Task: estimate the PBEsol result for B2 MgAg [Pm-3m] (+4.5% biaxial strain in the (001) plane) (remark: doubtful: the k-mesh, or the interpolation on it, may be too coarse).
Answer: mean in-plane stress, positive in tension 3.618 GPa

Q: What does LDA give for delafossite copper(I) gallium oxide ((0001)-plane biaxial strain: +2%, cell clamped out of plane) (remark: doubtful)?
A: The mean in-plane stress, positive in tension is 6.400 GPa.